Calculated properties

* RbSe₃Cl (space group R3m): SevenNet-l3i5 (machine-learned potential) (remark: doubtful: it relaxed to a cell whose proportions differ from the given one's by over 8%) elastic stiffness c11 26.79 GPa, elastic stiffness c12 36.80 GPa, elastic stiffness c13 9.95 GPa, elastic stiffness c33 13.28 GPa, elastic stiffness c44 -2.02 GPa
* KMnO₂ (space group I4̄2d): r²SCAN net spin moment 0.00 μB per atom
* Zr₃AuN (space group I4/mcm): r2SCAN+rVV10 heat of formation -1.11 eV atom⁻¹
* BeBrF (space group C222₁): r2SCAN+rVV10 exfoliation energy 12.3 meV Å⁻²